Computed values

At the PET-OMAD-S (machine-learned potential) level, a Ca dopant on a Mo site in cubic perovskite BaMoO3 (1/8 substitution) shows a substitution energy of -1.8 eV. At the r²SCAN level, Mg3Pd2PtGa3 [P-62m] shows a formation energy of -0.6 eV/atom.